Calculated properties

brookite titania in Pbca, [010]–[001] shear strain: +4.5% by r²SCAN → average nearest-neighbor distance 1.884 Å, minimum first-shell coordination distance d$_{min}$ of O 1.867 Å, longest O bond length in the first coordination shell 2.125 Å
CaYSeS in R3m, +3.6% shear strain between [0001] and [1-100] by r²SCAN → average nearest-neighbor distance 2.780 Å, minimum first-shell coordination distance d$_{min}$ of Se 2.846 Å, longest Se bond length in the first coordination shell 2.958 Å
Au1 Pt9 Sn2 in P4/mmm, +3% biaxial strain parallel to (001), zero out-of-plane strain by r²SCAN → average nearest-neighbor distance 2.844 Å, minimum first-shell coordination distance d$_{min}$ of Sn 2.816 Å, longest Sn bond length in the first coordination shell 2.940 Å
ordered SnSe$_{0.5}$Te$_{0.5}$, free-standing 2D crystal, under an in-plane biaxial strain of -1% by HSE06 → average nearest-neighbor distance 2.782 Å, out-of-plane distance between the outermost atoms 2.877 Å, minimum first-shell coordination distance d$_{min}$ of Te 2.908 Å, longest Te bond length in the first coordination shell 3.292 Å
Co3 Ni2 Ru2(010) surface in Cm, 7.1 Å slab by PBEsol → average nearest-neighbor distance 2.413 Å, slab thickness between the outermost nuclei 5.255 Å, minimum atomic pair distance r$_{min}$ 2.379 Å
Ca3 Ga1 Hg2 in P4/mmm, lattice parameters set to Ca$_{3}$Ag$_{2}$Ga values by PBEsol → average nearest-neighbor distance 3.135 Å, average of the 8 shortest interatomic distances from the Hg site 3.164 Å
As1 Mn2 Na3 O6 in C2/m, lattice parameters set to Na$_{3}$Mn$_{2}$SbO$_{6}$ values by HSE06 → average nearest-neighbor distance 2.062 Å, average of the 6 shortest interatomic distances from the As site 1.885 Å
Pb7 Sn3 in C2/m, +2% biaxial strain parallel to (001), zero out-of-plane strain by PBEsol → average nearest-neighbor distance 3.419 Å, minimum first-shell coordination distance d$_{min}$ of Pb 3.392 Å, longest Pb bond length in the first coordination shell 3.554 Å
Cu1 Hf1 Pd1(110) surface in I4mm, 14.3 Å slab by r²SCAN → average nearest-neighbor distance 2.702 Å, slab thickness between the outermost nuclei 11.96 Å, minimum atomic pair distance r$_{min}$ 2.631 Å
Br3 Li1 Sn1(11-20) surface in R3c, 14.4 Å slab by PBEsol → average nearest-neighbor distance 2.654 Å, slab thickness between the outermost nuclei 13.47 Å, minimum atomic pair distance r$_{min}$ 2.525 Å
Cl6 K2 La1 Rb1 in R3, +4.5% strain along the [0001] axis, no transverse cell relaxation by r²SCAN → average nearest-neighbor distance 2.932 Å, minimum first-shell coordination distance d$_{min}$ of Cl 2.816 Å, longest Cl bond length in the first coordination shell 3.269 Å
Bi1 In4(001) surface in C2/m, 11.0 Å slab by PBEsol → average nearest-neighbor distance 3.170 Å, slab thickness between the outermost nuclei 9.841 Å, minimum atomic pair distance r$_{min}$ 3.112 Å
F4 Na1 V1(001) surface in P2$_{1}$/c, 7.3 Å slab by HSE06 → average nearest-neighbor distance 1.940 Å, slab thickness between the outermost nuclei 6.545 Å, minimum atomic pair distance r$_{min}$ 1.830 Å
Al2 Hf2 Ni3 Pd1(11-20) surface in P3m1, 8.2 Å slab by r²SCAN → average nearest-neighbor distance 2.465 Å, slab thickness between the outermost nuclei 6.292 Å, minimum atomic pair distance r$_{min}$ 2.372 Å
LuSn2, (001) film, about 8 Å thick, with Y for the outermost Lu by PBEsol → average nearest-neighbor distance 3.004 Å, out-of-plane distance between the outermost atoms 6.647 Å, substituent–host NN distance in the slab 3.073 Å
Be1 Ge1 N2 in I-42d, +2.4% biaxial strain parallel to (001), zero out-of-plane strain by r²SCAN → average nearest-neighbor distance 1.828 Å, minimum first-shell coordination distance d$_{min}$ of N 1.810 Å, longest N bond length in the first coordination shell 1.882 Å
ordered Cd$_{0.2}$Zn$_{0.8}$Se in R3m, -2.25% biaxial strain parallel to (0001), zero out-of-plane strain by HSE06 → average nearest-neighbor distance 2.453 Å, minimum first-shell coordination distance d$_{min}$ of Cd 2.571 Å, longest Cd bond length in the first coordination shell 2.611 Å
ordered Mg$_{0.25}$Cd$_{0.5}$Hg$_{0.25}$S in P3m1, lattice parameters set to MgCd$_{2}$HgSe$_{4}$ values by HSE06 → average nearest-neighbor distance 2.628 Å, average of the 4 shortest interatomic distances from the S site 2.645 Å
Cu1 Ni2 Ru1(11-20) surface in R3m, 5.1 Å slab by r²SCAN → average nearest-neighbor distance 2.393 Å, slab thickness between the outermost nuclei 3.696 Å, minimum atomic pair distance r$_{min}$ 2.336 Å
Au1 Hf2 Rh2(100) surface in P4/mbm, 11.0 Å slab by r²SCAN → average nearest-neighbor distance 2.699 Å, slab thickness between the outermost nuclei 10.13 Å, minimum atomic pair distance r$_{min}$ 2.610 Å
ordered PbSe$_{0.8}$Te$_{0.2}$ in P3m1, lattice parameters set to Hg$_{5}$Se$_{4}$Te values by PBEsol → average nearest-neighbor distance 2.773 Å, average of the 4 shortest interatomic distances from the Pb site 2.828 Å
Au1 I4 Rb5 in I4/mmm, lattice parameters set to Cs$_{5}$AuI$_{4}$ values by r²SCAN → average nearest-neighbor distance 3.798 Å, average of the 6 shortest interatomic distances from the Rb site 3.854 Å
C2 V2 Zr1 in R-3m, lattice parameters set to TaV$_{2}$C$_{2}$ values by r²SCAN → average nearest-neighbor distance 2.056 Å, average of the 6 shortest interatomic distances from the Zr site 2.280 Å
In1 Mg2 Ru1(0001) surface in P6$_{3}$/mmc, 8.3 Å slab by r²SCAN → average nearest-neighbor distance 2.723 Å, slab thickness between the outermost nuclei 6.894 Å, minimum atomic pair distance r$_{min}$ 2.668 Å